Calculated properties

Q: What does HSE06 give for ordered BaTe₀.₂₅S₀.₇₅ (Pm3̄m) (remark: doubtful: it includes the strain energy of another functional's geometry)?
A: The mixing enthalpy with respect to Fm3̄m BaTe and Fm3̄m BaS is 76.14 meV atom⁻¹.